Calculated properties

| Crystal | Symmetry | Method | Result |
|---|---|---|---|
| monoclinic BiFeMoSbO7 | Cc | r2SCAN+rVV10 | unit cell volume (44 atoms) 580.4 Å³; volume per atom 13.19 Å³ |
| hexagonal La2PdNiBi2 | P-6m2 | AM05 | conventional cell volume (Z = 1) 149.6 Å³ |
| orthorhombic BAl2P3 | Immm | MS0 | cell volume 168.8 Å³; number of formula units Z 2 |
| tetragonal InGa2AlAs4 | I-42m | DFT (PBEsol) | cell volume V 383.7 Å³; number of atoms in the cell 16 |
| cubic Ge5SiN8 | F-43m | PET-MAD-S 1.6+D3(BJ) (machine-learned potential) | unit cell volume 531.6 Å³; number of formula units Z 4 |
| orthorhombic ScTi3V4W4B8C4 | Pmm2 | r2SCAN meta-GGA | volume of the unit cell (24 atoms) 241.4 Å³; volume per atom 10.06 Å³ |
| triclinic C10H12P2O4 | P-1 | r2SCAN+D3(BJ) | unit cell volume (Z = 1) 292.9 Å³ |
| beta-Ti | - | DFT (PBEsol) | conventional cell volume 32.89 Å³; number of atoms in the cell 2; volume per atom 16.44 Å³ |